Compound & Symmetry & Functional & Result \\
\hline
VO$_2$ & #74 & r2SCAN+U & cell volume (12 atoms) 132.0 Å³; volume per atom 11.00 Å³ \\
Co$_2$Ag$_2$Sn$_3$ & #38 & PET-OMat-S (machine-learned potential) & unit cell volume (Z = 2) 274.0 Å³ \\
rock-salt HfC & #225 & HSE06 & cell volume 99.92 Å³; number of formula units Z 4 \\
PbZrO$_3$ & #38 & GGA-PBE & conventional cell volume (Z = 2) 150.1 Å³ \\
SnGeSi$_4$N$_8$ & #6 & PBEsol+D3 & conventional cell volume 163.8 Å³; number of formula units Z 1 \\
orthorhombic Ag$_3$Sn & - & r²SCAN & conventional cell volume 150.5 Å³; number of formula units Z 2 \\
Tl$_2$Te$_3$ & #15 & r2SCAN+rVV10 & cell volume V (20 atoms) 667.2 Å³; volume per atom 33.36 Å³ \\
Be$_2$PtO$_3$ & #131 & r²SCAN & unit cell volume 105.1 Å³; number of formula units Z 2; volume per atom 8.760 Å³ \\
La$_{10}$MgCd & #139 & r²SCAN & unit cell volume (24 atoms) 839.3 Å³ \\
double perovskite Cs$_2$CuBiCl$_6$ & - & r²SCAN & volume of the unit cell (40 atoms) 1154 Å³; volume per atom 28.85 Å³ \\
Sc$_3$BCF & #164 & r²SCAN & unit cell volume 171.4 Å³; number of atoms in the cell 12 \\
CsB2C12 & P6/m & r²SCAN & volume of the conventional unit cell 239.7 Å³; number of atoms in the cell 15 \\